DFT results

C10H14F3NO3S (P21) | r2SCAN+rVV10 | electrons per atom (filled shells, N 2p) 3.8 | band centre from the valence band top (filled shells, N 2p) -4.82 eV | electrons per atom (filled shells, S 3p) 2.6 | band centre from the valence band top (filled shells, S 3p) -4.81 eV | electrons per atom (filled shells, F 2p) 5.1 | band centre from the valence band top (filled shells, F 2p) -6.75 eV
K4Zn2SnSi (Amm2) | r2SCAN | electrons per atom (filled shells, K 3p) 6.0 | band centre from the valence band top (filled shells, K 3p) -15.33 eV | electrons per atom (filled shells, Zn 3d) 10 | band centre from the valence band top (filled shells, Zn 3d) -7.20 eV | electrons per atom (filled shells, Sn 5s) 1.7 | band centre from the valence band top (filled shells, Sn 5s) -6.59 eV
Ti2Nb10InSn3 (Pmmm) | r2SCAN | electrons per atom (filled shells, In 5p) 2.5 | band centre from the Fermi level (filled shells, In 5p) -2.48 eV | electrons per atom (filled shells, Sn 5s) 1.2 | band centre from the Fermi level (filled shells, Sn 5s) -8.34 eV | electrons per atom (filled shells, Sn 5p) 2.9 | band centre from the Fermi level (filled shells, Sn 5p) -3.20 eV
Sc5Fe2Ag (I4/mcm) | r2SCAN | electrons per atom (filled shells, Sc 3d) 1.9 | band centre from the Fermi level (filled shells, Sc 3d) -1.38 eV | electrons per atom (filled shells, Fe 3d) 6.8 | band centre from the Fermi level (filled shells, Fe 3d) -2.42 eV | electrons per atom (filled shells, Ag 4d) 9.7 | band centre from the Fermi level (filled shells, Ag 4d) -5.29 eV